Simulation summary

Q: What does DFT-PBEsol give for GdNaSe<sub>2</sub> in R-3m?
A: The unit cell volume (hexagonal axes, 12 atoms) is 304.8 Å³ and the volume per atom is 25.40 Å³.

Task: estimate the GFN1-xTB (tight binding) result for body-centered cubic silver.
Answer: cell volume V (2 atoms) 38.14 Å³

Q: What does DFT (r2SCAN) give for L12 Al<sub>3</sub>Lu in Pm-3m?
A: The unit cell volume (4 atoms) is 71.96 Å³ and the volume per atom is 17.99 Å³.

Q: What does DFT (r2SCAN) give for BiAgRb<sub>2</sub> in Cmcm?
A: The conventional cell volume is 637.0 Å³ and the number of formula units Z is 4.

Q: What does DFT-PBEsol give for Ge<sub>2</sub>Si in I4<sub>1</sub>/amd?
A: The cell volume (12 atoms) is 260.9 Å³.

Task: estimate the AM05 result for Cu<sub>3</sub>TeS<sub>3</sub>Cl in R3m.
Answer: volume of the conventional unit cell (hexagonal axes) 476.0 Å³, number of formula units Z 3 and volume per atom 19.83 Å³

Task: estimate the DFT (r2SCAN) result for Zn<sub>10</sub>Ag<sub>2</sub>Y in Fmmm.
Answer: volume of the conventional unit cell (52 atoms) 828.9 Å³ and volume per atom 15.94 Å³

Task: estimate the hybrid DFT (HSE06) result for AgLuF<sub>4</sub> in P2<sub>1</sub>/m.
Answer: cell volume V 156.7 Å³, number of atoms in the cell 12 and volume per atom 13.06 Å³

Task: estimate the DFT (LDA) result for PtSn<sub>2</sub>S<sub>6</sub> in P-3m1.
Answer: unit-cell volume (Z = 1) 180.1 Å³

Task: estimate the r2SCAN+rVV10 result for SnSc<sub>4</sub>Se<sub>3</sub> in P4/nmm.
Answer: volume of the unit cell (16 atoms) 343.4 Å³

Task: estimate the DFT-PBEsol result for VB<sub>3</sub> in C2/m.
Answer: cell volume V (Z = 4) 121.7 Å³

Task: estimate the SevenNet-0 (machine-learned potential) result for Zn5HgSe6 in P3m1.
Answer: cell volume 297.0 Å³, number of atoms in the cell 12 and volume per atom 24.75 Å³

Task: estimate the r2SCAN+rVV10 result for zincblende cadmium sulfide.
Answer: volume of the conventional unit cell 201.1 Å³ and number of formula units Z 4

Q: What does DFT-PBEsol give for BiIn<sub>4</sub>Sb<sub>3</sub>O<sub>8</sub> in R-3m?
A: The cell volume V (hexagonal axes) is 770.1 Å³ and the number of atoms in the cell is 48.

Q: What does r2SCAN+rVV10 give for U<sub>2</sub>Ca<sub>3</sub>Cl<sub>12</sub> in P-3?
A: The unit cell volume (Z = 1) is 410.0 Å³ and the volume per atom is 24.12 Å³.

Task: estimate the DFT (r2SCAN) result for Ta3Hg2C2 in R-3m.
Answer: volume of the unit cell (hexagonal axes) 317.1 Å³, number of formula units Z 3 and volume per atom 15.10 Å³

Q: What does vdW-DF-cx give for CrSBr in Pmmn?
A: The volume of the conventional unit cell is 128.7 Å³, the number of atoms in the cell is 6 and the volume per atom is 21.45 Å³.

Task: estimate the rVV10 result for gold monoselenide in C2/m.
Answer: unit-cell volume (Z = 4) 194.6 Å³

Q: What does DFT-PBE give for Mo5As4 in I4/m?
A: The unit cell volume (18 atoms) is 308.4 Å³.

Task: estimate the DFT (LDA) result for GaAu<sub>2</sub>Mg<sub>2</sub> in P4/mbm.
Answer: unit cell volume 176.9 Å³, number of atoms in the cell 10 and volume per atom 17.69 Å³

Q: What does hybrid DFT (HSE06) give for IrLiS<sub>2</sub> in R-3m?
A: The cell volume V (hexagonal axes, 12 atoms) is 192.0 Å³ and the volume per atom is 16.00 Å³.

Q: What does MACE-MPA-0 (machine-learned potential) give for Ba3HfSnO7 in I4mm?
A: The volume of the unit cell is 386.6 Å³, the number of atoms in the cell is 24 and the volume per atom is 16.11 Å³.

Q: What does r2SCAN+rVV10 give for Ba<sub>3</sub>SiF in C2/m?
A: The conventional cell volume is 730.0 Å³ and the number of formula units Z is 4.

Task: estimate the MEAM (force field) result for MnFe<sub>2</sub> in P-3m1.
Answer: cell volume V (Z = 1) 35.74 Å³

Task: estimate the r2SCAN+rVV10 result for HfBiS<sub>3</sub>Cl in Pnma.
Answer: conventional cell volume 588.5 Å³ and number of formula units Z 4

Q: What does HISS give for HgTe in P63/mmc (remark: doubtful: it relaxed to a cell whose proportions differ from the given one's by over 8%)?
A: The unit cell volume (Z = 2) is 143.7 Å³.

Q: What does r2SCAN+U give for FeMgSi2O6 in C2/c?
A: The unit-cell volume (Z = 4) is 444.4 Å³.

Q: What does DFT (r2SCAN) give for Zr3NbFe8 in R3m?
A: The conventional cell volume (hexagonal axes, 36 atoms) is 525.2 Å³.

Q: What does PET-OMat-S+D3(BJ) (machine-learned potential) give for sulfur dioxide in Aea2?
A: The volume of the unit cell (Z = 4) is 214.9 Å³.

Task: estimate the vdW-DF-cx result for titanium dioxide(B) in C2/m.
Answer: cell volume (Z = 8) 287.2 Å³

Task: estimate the DFT (r2SCAN) result for ordered Sc<sub>2</sub>Mg<sub>0.5</sub>Zn<sub>0.5</sub>Pd in R-3m.
Answer: volume of the unit cell (hexagonal axes, 24 atoms) 456.2 Å³

Q: What does DFT-PBEsol give for Ag<sub>3</sub>Br<sub>2</sub>I in I4/mmm?
A: The unit cell volume is 290.9 Å³, the number of atoms in the cell is 12 and the volume per atom is 24.24 Å³.